When AuPt₅Zn₆ in Cmmm is calculated with r²SCAN, the average Bader volume of Pt is 18.4 Å^3, the average Bader volume of Au is 18.4 Å^3 and the average Bader volume of Zn is 10.3 Å^3.
When Ga₂MgSrZn₂ in P-3m1 is calculated with GGA-PBEsol, the V/N is 20.1 Å3/atom.
When Sc2ZrZn in Imm2 is calculated with r²SCAN, the N(E_F) is 0.97 per eV per atom.
We ran LDA on NSi₃ in Cmmm (pressurized to 4.5 GPa) and found that its calculated band gap E_g is 0.00 eV.
We ran r2SCAN with HSE06 band edges on the point defect Hᵢ in normal spinel Mg₂O₄Ti in Fd-3m (at the allowed chemical potentials that minimize its formation energy) and found that its formation energy at the VBM for charge state +1 is -1.76 eV, its formation energy at the VBM for charge state 0 is 3.03 eV and its formation energy at the VBM for charge state -1 is 6.84 eV.
When a neutral La vacancy in Mg5LaAg4 in P4/mmm (40-atom cell, from the pure elements) is calculated with r²SCAN, the defect formation energy is 1.14 eV.
We ran LDA on Cu3Ga2Al in P4/mmm and found that its V/N is 12.8 Å3/atom.
When AuFePd₂ in R3m is calculated with r²SCAN, the magnetic polarization J is 0.73 T and the spin polarization at E_F is -54 %.